rhombohedral V2Ru3Ge2 (R3m, rhombohedral) by DFT-r2SCAN → elastic stiffness constant C11 375 GPa, elastic stiffness constant C12 168 GPa, elastic stiffness constant C13 153 GPa, elastic stiffness constant C33 366 GPa, elastic stiffness constant C44 81.7 GPa, elastic stiffness constant C14 -7.1 GPa
tetragonal Cd2GeTe4 (I-4, tetragonal) by optB88-vdW (remark: doubtful: the gap is so narrow that the bands may be inverted) → hole conductivity effective mass (directional harmonic mean) 0.106 mₑ
a-Ge37In5Te58 by r2SCAN with HSE06's shift (remark: a learned potential made the glass) → n at 1550 nm 4.543
tetragonal TlCu2AsS4 (I-42m, tetragonal), (211) face by r2SCAN+rVV10 (remark: may be polar) → E_surf 0.26 J/m^2